Calculated properties

According to PBEsol, hexagonal Ni2In (P63/mmc) has a unit cell volume (6 atoms) of 80.80 Å³.

According to r2SCAN+rVV10, Y6As5Te (#12) has a unit cell volume of 603.4 Å³ and a number of formula units Z of 2.

According to PBE, KSb (#14) has a unit cell volume of 635.5 Å³ and a number of formula units Z of 8.

At the PBEsol level, ZrTaW4 (#186) shows a unit cell volume of 211.3 Å³ and a number of formula units Z of 2.

At the PBEsol level, Ge3Te4 (#12) shows a unit cell volume (Z = 2) of 377.6 Å³.

At the PBEsol level, Ca3SiSe (#156) shows a unit cell volume (5 atoms) of 138.2 Å³ and a volume per atom of 27.63 Å³.

According to PET-OMAD-S (machine-learned potential), VPd2Au (P4/mmm) has a unit cell volume (Z = 1) of 58.70 Å³.

At the r2SCAN+rVV10 level, In2TeSe (#187) shows a unit cell volume of 259.7 Å³ and a number of formula units Z of 2.

According to SevenNet-l3i5 (machine-learned potential), MnCoSi (Cm) (remark: not the ground state) has a unit cell volume of 130.6 Å³, a number of atoms in the cell of 12 and a volume per atom of 10.89 Å³.

At the MACE-MPA-0 (machine-learned potential) level, Nb2Co2GaSb (#122) shows a unit cell volume of 401.3 Å³ and a number of formula units Z of 4.

At the SevenNet-0 (machine-learned potential) level, ZnNi2O4 (Fd-3m) shows a unit cell volume of 579.1 Å³ and a number of atoms in the cell of 56.

At the PBEsol level, Au3O2 (R-3m) shows a unit cell volume (hexagonal axes, Z = 3) of 239.8 Å³.

At the PET-MAD-S 1.6 (machine-learned potential) level, MoGa (Cmcm) shows a unit cell volume (8 atoms) of 119.2 Å³.

At the PET-MAD-S 1.6+D3(BJ) (machine-learned potential) level, Bi2Sb2Te3S3 (#6) shows a unit cell volume of 295.6 Å³ and a number of formula units Z of 1.

According to HSE06, Cr2(PO4)(P2O7) (Cc) has a unit cell volume (64 atoms) of 764.8 Å³.

According to PBEsol, InGa2AlSb4 (#156) has a unit cell volume of 241.9 Å³ and a number of formula units Z of 1.